DFT results

| Compound | Symmetry | Method | Result |
|---|---|---|---|
| cubic LiMgHgP | F-43m | HSE06 | unit-cell volume (Z = 4) 291.2 Å³; volume per atom 18.20 Å³ |
| tetragonal MgAg2GeSe4 | I-4 | PBEsol | unit cell volume 403.4 Å³; number of atoms in the cell 16 |
| rhombohedral IrF3 | R-3c | r2SCAN+rVV10 | unit cell volume (hexagonal axes, Z = 6) 282.7 Å³ |
| cubic CdS | F-43m | PET-OMat-S (machine-learned potential) | cell volume V (Z = 4) 209.2 Å³ |